* L12 TiPd₃: AM05 (remark: doubtful: the average over energy may be far from the value at the Fermi level itself, and can even change the other way) density of electronic states g(E) within roughly 0.4 eV on either side of the Fermi level 0.887 states/eV per atom
* monoclinic S1 Sn2 Te2 (#12): r²SCAN+rVV10 density of electronic states g(E) within roughly 0.4 eV on either side of the Fermi level 0.406 states/eV per atom, Γ-point frequency of the computational cell's topmost phonon branch 193.0 cm^-1
* orthorhombic Ga1 Ir2 Zn1 (#65): PBEsol density of electronic states g(E) within roughly 0.4 eV on either side of the Fermi level 0.281 states/eV per atom, G_Hill 105.5 GPa, isotropic Young's modulus in the Voigt–Reuss–Hill (VRH) scheme 276.6 GPa, Poisson's ratio (Hill) 0.311, v_L (polycrystal) 4.909 km/s, v_t (polycrystal) 2.570 km/s
* trigonal In2 N3 P3 Sb4 (#156), on the lattice of Ga2Sb4N3P3: LDA density of electronic states g(E) within roughly 0.4 eV on either side of the Fermi level 0.371 states/eV per atom
* Ta3MoC2 (P3m1), neutral Mo-on-Ta antisite (site 1 of 3), 24-atom cell: MS0 density of electronic states g(E) within roughly 0.4 eV on either side of the Fermi level 0.355 states/eV per atom
* tetragonal Ca1 Ir2 Nb2 (#139), palladium replacing iridium (Pd_Ir), 1 in 10: r2SCAN density of electronic states g(E) within roughly 0.4 eV on either side of the Fermi level 0.528 states/eV per atom
* trigonal Hf1 Ru3 Sc2 (#164), copper replacing ruthenium (Cu_Ru) (next to 1 Hf and 7 Sc), 1 in 18: HSE06 density of electronic states g(E) within roughly 0.4 eV on either side of the Fermi level 0.388 states/eV per atom
* orthorhombic Fe1 Mn1 Mo1 V4 W1 (#25), 1 + 1 superlattice: rVV10 density of electronic states g(E) within roughly 0.4 eV on either side of the Fermi level 0.744 states/eV per atom
* face-centered cubic Rh, tin on a lattice site (Sn_Rh), 1 in 27: LAK density of electronic states g(E) within roughly 0.4 eV on either side of the Fermi level 1.360 states/eV per atom
* HfNb4WC4 (P-1): HSE06 density of electronic states g(E) within roughly 0.4 eV on either side of the Fermi level 0.332 states/eV per atom
* La4BiAsPTe (P2/m): r²SCAN+SOC density of electronic states g(E) within roughly 0.4 eV on either side of the Fermi level 0.342 states/eV per atom
* LiNb4O6 (Pmmm), neutral Nb vacancy (site 1 of 3), 33-atom cell: r2SCAN density of electronic states g(E) within roughly 0.4 eV on either side of the Fermi level 0.252 states/eV per atom
* monoclinic Ga1 Nb5 Sn2 (#15): r2SCAN density of electronic states g(E) within roughly 0.4 eV on either side of the Fermi level 0.567 states/eV per atom
* Ba2Sr2Hg3Ga (Pm), 2 + 2 superlattice: rMS-RPBEl density of electronic states g(E) within roughly 0.4 eV on either side of the Fermi level 0.845 states/eV per atom
* triclinic Al2 Mn3 Si3 (#2), antimony replacing silicon (Sb_Si) (next to 1 Al and 6 Mn), 1 in 12: r2SCAN (remark: doubtful: the cells may be in different spin or electronic states, so their differences needn't come from the stated change) density of electronic states g(E) within roughly 0.4 eV on either side of the Fermi level 0.371 states/eV per atom, spin polarization near E_F -60.36 %, maximum local spin moment 2.194 μ_B
* CoPd2 (Cmcm), spins 90° spiral: HSE06 density of electronic states g(E) within roughly 0.4 eV on either side of the Fermi level 0.319 states/eV per atom, maximum local spin moment 2.525 μ_B, relative energy vs. the run started with all spins parallel 52.13 meV per Co atom
* monoclinic Cd1 Cu1 O6 Sn4 (#6): r2SCAN density of electronic states g(E) within roughly 0.4 eV on either side of the Fermi level 0.115 states/eV per atom, spin polarization near E_F -27.85 %, maximum local spin moment 0.517 μ_B
* tetragonal Mo1 Si1 V2 (#131): r²SCAN+rVV10 (remark: doubtful: the average over energy may be far from the value at the Fermi level itself, and can even change the other way) density of electronic states g(E) within roughly 0.4 eV on either side of the Fermi level 0.735 states/eV per atom
* monoclinic ordered Hf₀.₅Ti₀.₅NbO₄ (#6), neutral oxygen-site vacancy (V_O) (site 1 of 8), 24-atom cell: r2SCAN (remark: doubtful: the average over energy may be far from the value at the Fermi level itself, and can even change the other way) density of electronic states g(E) within roughly 0.4 eV on either side of the Fermi level 0.342 states/eV per atom
* tetragonal Ag3 Al3 Cu1 (#107): HSE12 density of electronic states g(E) within roughly 0.4 eV on either side of the Fermi level 0.207 states/eV per atom
* hexagonal Hf2 Mo3 N6 Zr1 (#189): MS-B86bl density of electronic states g(E) within roughly 0.4 eV on either side of the Fermi level 0.273 states/eV per atom
* cubic Cr1 In12 (#204): PBEsol (remark: not the ground state) density of electronic states g(E) within roughly 0.4 eV on either side of the Fermi level 0.490 states/eV per atom, spin polarization near E_F -3.80 %, G_Hill 12.07 GPa, isotropic Young's modulus in the Voigt–Reuss–Hill (VRH) scheme 33.24 GPa, C11 61.91 GPa, C12 36.67 GPa
* monoclinic Co3 Fe3 Ni9 Pd1 (#6), neutral cobalt-site vacancy (V_Co) (next to 1 Co, 2 Fe, 7 Ni and 2 Pd), 32-atom cell: r2SCAN density of electronic states g(E) within roughly 0.4 eV on either side of the Fermi level 0.785 states/eV per atom, spin polarization near E_F -65.54 %, total magnetic moment per cell 40.66 μ_B, maximum local spin moment 3.152 μ_B
* YCuAs2 (C2/m), neutral O interstitial, 32-atom cell: HSE06 density of electronic states g(E) within roughly 0.4 eV on either side of the Fermi level 0.104 states/eV per atom